First-principles data

- TaV2Ge6 in C222, no. 21: r2SCAN meta-GGA energy above hull 92 meV/atom, cohesive energy 4.65 eV/atom, states at Fermi level 0.38 per eV per atom, unenhanced Sommerfeld coefficient 8.01 mJ/(mol K²), density 8.82 g/cm³, formation energy with spin-orbit coupling -0.140 eV/atom
- Ti3Ru2 in P4/mmm, no. 123: r2SCAN meta-GGA energy above hull 25 meV/atom, cohesive energy 5.99 eV/atom, states at Fermi level 0.63 per eV per atom, unenhanced Sommerfeld coefficient 7.45 mJ/(mol K²), density 7.69 g/cm³
- MnCr2Te6 in C2/m: r²SCAN+rVV10 energy above hull 7 meV/atom, cohesive energy 3.28 eV/atom, states at Fermi level 0.34 per eV per atom, unenhanced Sommerfeld coefficient 7.11 mJ/(mol K²), density 6.51 g/cm³, formation energy with spin-orbit coupling -0.395 eV/atom
- CaNiRuSi2 in I-4m2, no. 119: r2SCAN meta-GGA energy above hull 0.0 meV/atom, cohesive energy 5.21 eV/atom, states at Fermi level 0.32 per eV per atom, unenhanced Sommerfeld coefficient 3.80 mJ/(mol K²), density 5.35 g/cm³
- Sc2Ta4Sn3C3 in C2/c, no. 15: r2SCAN meta-GGA energy above hull 60 meV/atom, cohesive energy 6.63 eV/atom, states at Fermi level 0.41 per eV per atom, unenhanced Sommerfeld coefficient 11.6 mJ/(mol K²), density 10.35 g/cm³, formation energy with spin-orbit coupling -0.592 eV/atom
- Nb2Pd9Au in P4/mmm, no. 123: r2SCAN meta-GGA energy above hull 6 meV/atom, cohesive energy 4.79 eV/atom, states at Fermi level 0.26 per eV per atom, unenhanced Sommerfeld coefficient 7.3 mJ/(mol K²), density 12.05 g/cm³, formation energy with spin-orbit coupling -0.361 eV/atom
- SrNbO3 in Cmcm, no. 63: r2SCAN meta-GGA energy above hull 89 meV/atom, cohesive energy 6.36 eV/atom, states at Fermi level 0.21 per eV per atom, unenhanced Sommerfeld coefficient 2.45 mJ/(mol K²), density 5.58 g/cm³
- V4MnRh5 in P4/mmm, no. 123: r2SCAN meta-GGA energy above hull 36 meV/atom, cohesive energy 5.33 eV/atom, states at Fermi level 0.81 per eV per atom, unenhanced Sommerfeld coefficient 19.1 mJ/(mol K²), density 9.38 g/cm³
- CaPd3B in Cmcm: r2SCAN meta-GGA energy above hull 87 meV/atom, cohesive energy 4.68 eV/atom, states at Fermi level 0.49 per eV per atom, unenhanced Sommerfeld coefficient 5.75 mJ/(mol K²), density 7.86 g/cm³
- NbNiS2 in P21/c, no. 14: r²SCAN+rVV10 energy above hull 167 meV/atom, cohesive energy 5.31 eV/atom, states at Fermi level 0.16 per eV per atom, unenhanced Sommerfeld coefficient 1.56 mJ/(mol K²), density 5.16 g/cm³
- V2Ir3Pt3 in Pm, no. 6: r2SCAN meta-GGA energy above hull 71 meV/atom, cohesive energy 6.44 eV/atom, states at Fermi level 0.69 per eV per atom, unenhanced Sommerfeld coefficient 13.04 mJ/(mol K²), density 18.49 g/cm³, formation energy with spin-orbit coupling -0.462 eV/atom
- AgZn5Ga4 in R-3m: r2SCAN meta-GGA energy above hull 81 meV/atom, cohesive energy 2.10 eV/atom, states at Fermi level 0.25 per eV per atom, unenhanced Sommerfeld coefficient 6.0 mJ/(mol K²), density 7.41 g/cm³
- CeRuH5 in Immm: r2SCAN meta-GGA energy above hull 48 meV/atom, cohesive energy 3.58 eV/atom, states at Fermi level 0.48 per eV per atom, unenhanced Sommerfeld coefficient 7.98 mJ/(mol K²), density 6.40 g/cm³
- MgCrB4 in I-4m2, no. 119: r2SCAN meta-GGA energy above hull 56 meV/atom, cohesive energy 5.23 eV/atom, states at Fermi level 0.21 per eV per atom, unenhanced Sommerfeld coefficient 3.00 mJ/(mol K²), density 4.01 g/cm³
- Cu2AgZn2 in C2/m, no. 12: r2SCAN meta-GGA energy above hull 61 meV/atom, cohesive energy 2.75 eV/atom, states at Fermi level 0.24 per eV per atom, unenhanced Sommerfeld coefficient 2.85 mJ/(mol K²), density 8.99 g/cm³
- CaRhGaGe2 in I-4m2: r2SCAN meta-GGA energy above hull 101 meV/atom, cohesive energy 4.17 eV/atom, states at Fermi level 0.31 per eV per atom, unenhanced Sommerfeld coefficient 3.70 mJ/(mol K²), density 6.52 g/cm³
- Cu2Zn6Al in C2/m, no. 12: r2SCAN meta-GGA energy above hull 53 meV/atom, cohesive energy 2.29 eV/atom, states at Fermi level 0.23 per eV per atom, unenhanced Sommerfeld coefficient 4.86 mJ/(mol K²), density 7.24 g/cm³
- HfIrZn in Cmcm, no. 63: r2SCAN meta-GGA energy above hull 0.0 meV/atom, cohesive energy 5.81 eV/atom, states at Fermi level 0.34 per eV per atom, unenhanced Sommerfeld coefficient 2.37 mJ/(mol K²), density 14.43 g/cm³, formation energy with spin-orbit coupling -0.825 eV/atom
- La5Fe2B6 in R-3m, no. 166: r2SCAN meta-GGA energy above hull 21 meV/atom, cohesive energy 5.43 eV/atom, states at Fermi level 0.44 per eV per atom, unenhanced Sommerfeld coefficient 13.7 mJ/(mol K²), density 6.38 g/cm³
- Sc2AgIn in Fm-3m, no. 225: r2SCAN meta-GGA energy above hull 1 meV/atom, cohesive energy 3.76 eV/atom, states at Fermi level 0.61 per eV per atom, unenhanced Sommerfeld coefficient 5.72 mJ/(mol K²), density 6.10 g/cm³
- La2Ir4ZnSi3 in P-4m2, no. 115: r2SCAN meta-GGA energy above hull 7 meV/atom, cohesive energy 6.18 eV/atom, states at Fermi level 0.62 per eV per atom, unenhanced Sommerfeld coefficient 14.6 mJ/(mol K²), density 11.18 g/cm³, formation energy with spin-orbit coupling -0.989 eV/atom
- Ba2AuGa7 in P4mm, no. 99: r2SCAN meta-GGA energy above hull 6 meV/atom, cohesive energy 3.28 eV/atom, states at Fermi level 0.28 per eV per atom, unenhanced Sommerfeld coefficient 6.7 mJ/(mol K²), density 7.09 g/cm³, formation energy with spin-orbit coupling -0.551 eV/atom
- LiLaPd2Ge2 in P-3m1, no. 164: r2SCAN meta-GGA energy above hull 0.0 meV/atom, cohesive energy 4.40 eV/atom, states at Fermi level 0.41 per eV per atom, unenhanced Sommerfeld coefficient 5.76 mJ/(mol K²), density 7.47 g/cm³
- Ca2Pt3Al in R-3m, no. 166: r2SCAN meta-GGA energy above hull 0.0 meV/atom, cohesive energy 5.25 eV/atom, states at Fermi level 0.38 per eV per atom, unenhanced Sommerfeld coefficient 5.34 mJ/(mol K²), density 10.37 g/cm³, formation energy with spin-orbit coupling -1.084 eV/atom